Computed values

According to DFT-r2SCAN, a (100)-oriented PrCo2In surface (Pmma, orthorhombic) (Co termination above PrCoIn) has a work function of 3.94 eV. According to N12, a (100)-oriented La2Ni4P3 surface (I-4m2, tetragonal) (film thickness 7.9 Å) has a work function of 3.37 eV. At the HISS level, the (001) facet of trinickel phosphide (Ni3P) (Cmcm, orthorhombic) (film thickness 6.6 Å) shows a work function of 4.02 eV. At the DFT-r2SCAN level, a (101)-oriented SrAg2Sn2 surface (I4/mmm, tetragonal) shows a work function of 3.28 eV. According to DFT-r2SCAN, a (110)-oriented CuAl2-type AgIn2 surface (2 In termination above In) has a work function of 4.16 eV. According to DFT-r2SCAN, the (110) surface of Hf3P (I-4) has a work function of 3.32 eV. According to DFT-r2SCAN, a (210)-oriented A15 Nb3Ga surface has a work function of 4.11 eV. According to DFT-r2SCAN, the (110) surface of MgZr3N (Pm-3m) (ending in half a plane of Zr over MgZrN) has a work function of 3.40 eV. At the DFT-r2SCAN level, the (210) surface of Zr4TiAgIn2 (I4/mcm) shows a work function of 3.96 eV. According to DFT-PBEsol, the (10-12) surface of Sc2VMoC4 (P63/mmc) has a work function of 3.63 eV. At the DFT-PBEsol level, a thin (100)-oriented layer of WCo3 (approximately 8 Å in thickness, {0001}-oriented in the parent hexagonal frame, iridium in place of the outermost cobalt) shows a work function of 5.42 eV. According to HSE12s, a (001)-oriented Ta5NbMo6 surface (Immm, orthorhombic) (film thickness 20.3 Å) has a work function of 4.72 eV. According to DFT-PBEsol, a (100)-oriented CoPdSi surface (P4/nmm, tetragonal) (film thickness 10.5 Å) has a work function of 4.81 eV. At the DFT-r2SCAN level, a (11-20)-oriented Ca2PdGe3 surface (P6/mmm, hexagonal) (CaPdGe termination above CaGe2) shows a work function of 3.76 eV. According to DFT-r2SCAN, a (001)-oriented La2Y3Ni2 surface (C2/m, monoclinic) (Y termination above Ni) has a work function of 3.06 eV. According to DFT-r2SCAN, a (100)-oriented zircon-type dysprosium chromate surface (O termination above DyCrO2) has a work function of 5.18 eV. According to DFT-r2SCAN, a (111)-oriented tetragonal diiron boride surface (I4/mcm, tetragonal) has a work function of 4.31 eV. Experiment gives Fe2B (I4/mcm) a work function of 3.3 eV. According to DFT-r2SCAN, a (211)-oriented A-site-ordered perovskite AgCu3V4O12 surface (O termination above O) has a work function of 5.32 eV. According to DFT-r2SCAN, a (011)-oriented MgTi3Zn4 surface (Pmmm, orthorhombic) (MgZn termination above TiZn) has a work function of 3.86 eV. According to DFT-r2SCAN, the (100) surface of Li3Pd (Fm-3m) (ending in half a plane of Li over LiPd) has a work function of 2.86 eV. According to DFT-r2SCAN, a (012)-oriented Li3MoO4 surface (Pmmn, orthorhombic) has a work function of 2.92 eV. At the DFT-r2SCAN level, a (101)-oriented NaV3(PO4)3 surface (Ima2, orthorhombic) (V termination above O) shows a work function of 3.11 eV. According to DFT-r2SCAN, a (011)-oriented Zr3Cr2Ga6 surface (Pmmn, orthorhombic) (a half-occupied layer of Cr termination above Ga) has a work function of 4.28 eV. At the DFT-r2SCAN level, the (001) surface of ScZr2Co (Pnma) (8.5 Å film) shows a work function of 3.90 eV. At the DFT-r2SCAN level, a (100)-oriented SrCuNiP2 surface (I-4m2, tetragonal) (film thickness 12.0 Å) shows a work function of 3.41 eV. At the DFT-r2SCAN level, a (100)-oriented Sc2In3 surface (P4/m, tetragonal) shows a work function of 4.11 eV. At the DFT-r2SCAN level, the (100) surface of La6ZnIn (I4/mmm) (5.3 Å film) shows a work function of 2.94 eV. According to DFT-r2SCAN, a (0001)-oriented CaZnSi surface (P63/mmc, hexagonal) (Ca termination above ZnSi) has a work function of 3.21 eV. According to r2SCAN+rVV10, a (100)-oriented Cr2TiTe4 surface (C2/m, monoclinic) (Te termination above Ti) has a work function of 5.15 eV. According to DFT-r2SCAN, a (100)-oriented Hf2CuAu surface (P4mm, tetragonal) (HfCu termination above HfAu) has a work function of 3.43 eV. At the DFT-r2SCAN level, a (11-1)-oriented SnRuS surface (P21/c, monoclinic) (S termination above Sn) shows a work function of 4.65 eV. According to GAM, a thin (101)-oriented layer of V6Ga2C (film thickness ~9 Å, plane indexed on the ordered lattice, Ta replacing the outermost V atoms) has a work function of 3.85 eV.